Simulation summary

1. BiNbHf2 (space group No. 123), in the unit cell of Hf2NbSb: DFT (PBEsol) (remark: without LO-TO splitting) highest Γ-point phonon frequency 214 1/cm
2. ZnMg2Se2Te (space group No. 119): SevenNet-0 (machine-learned potential) (remark: without LO-TO splitting) highest Γ-point phonon frequency 285 1/cm